Simulation summary

Formula, System, Theory, Remark, Standard deviation over sites of the vertical level above valence band (charge +1 to 0) [eV], Standard deviation over sites of the vertical level above valence band (charge -1 to -2) [eV]
a-InGaZnO (atomic ratio In:Ga:Zn:O = 14.3:14.3:14.3:57.1), native O interstitial (O_i), HSE06, this method missed its lab check; a learned potential made the glass; often inside a band, 0.37, 0.51